{"compound": "HfZn2Al3", "space_group": "Cmmm", "method": "DFT (r2SCAN)", "bulk modulus [GPa]": 105}
{"compound": "CaAl2S3", "space_group": "C2/m, #12", "method": "DFT (r2SCAN)", "bulk modulus [GPa]": 45}